Formula  Space group  Theory  Result
RbNaCoO3  C2/c  r²SCAN+U  unit cell volume (24 atoms) 337.2 Å³; volume per atom 14.05 Å³
SiGe5N8  I-4  PET-OMAD-S (machine-learned potential)  cell volume V 307.9 Å³; number of formula units Z 2
CsGdS2  R-3m  r²SCAN+rVV10  unit cell volume (hexagonal axes) 351.5 Å³; number of formula units Z 3
Gd3Pd2Rh4In3  Imm2  PBEsol  volume of the unit cell 437.5 Å³; number of formula units Z 2
ZrTiC2  P4/mmm  MACE-MPA-0 (machine-learned potential)  volume of the unit cell 47.68 Å³; number of formula units Z 1
CuAu-ordered GaInSb2  -  AM05  volume of the unit cell 126.8 Å³; number of formula units Z 1; volume per atom 31.69 Å³
ordered Ba1.5Sr0.5CdSb2  Cm  PBEsol  unit cell volume 709.5 Å³; number of atoms in the cell 20
Mn4IrPt3Sn4  P-43m  TM  volume of the unit cell 230.1 Å³; number of formula units Z 1
Cu2MgO4  C2/m  r²SCAN+rVV10  unit cell volume 139.4 Å³; number of atoms in the cell 14; volume per atom 9.960 Å³
Fe3AlSi  Pm-3m  PET-OMat-S (machine-learned potential)  unit-cell volume (5 atoms) 71.75 Å³
T1-Mo5Si3  -  vdW-DF-cx  cell volume V 452.8 Å³; number of formula units Z 4
LaCoGe6  P4/mmm  PET-OMat-S (machine-learned potential)  unit cell volume 157.3 Å³; number of atoms in the cell 8
Cs2Ac2SeS3  Pm  PBEsol  unit cell volume 277.4 Å³; number of formula units Z 1; volume per atom 34.68 Å³
Ni2AgAl3  P3m1  mBEEF  unit-cell volume 82.40 Å³; number of formula units Z 1
CaDy2Se4  P2/m  r²SCAN+rVV10  unit cell volume 195.0 Å³; number of formula units Z 1
ordered InP0.875As0.125  P3m1  PBEsol  unit cell volume (16 atoms) 411.4 Å³
SnSi11  C222  r2SCAN  cell volume V (24 atoms) 391.3 Å³
ScAlN2  P3m1  PBEsol  unit cell volume 48.87 Å³; number of formula units Z 1
Nb2InC MAX phase  -  LAK  unit cell volume (8 atoms) 131.2 Å³
InBSb2  P-4m2  r2SCAN  unit cell volume (8 atoms) 206.6 Å³; volume per atom 25.82 Å³
Cu5Cr2TiO8  C2/m  r²SCAN+U  cell volume (32 atoms) 359.7 Å³
K3H2F  I4/mmm  vdW-DF-cx  unit cell volume 256.3 Å³; number of atoms in the cell 12
Mg2Sc6BO  Fm-3m  SevenNet-0 (machine-learned potential)  conventional cell volume (40 atoms) 792.4 Å³
SrSe2  C2/c  PET-OMAD-S (machine-learned potential)  unit cell volume 334.8 Å³; number of formula units Z 4; volume per atom 27.90 Å³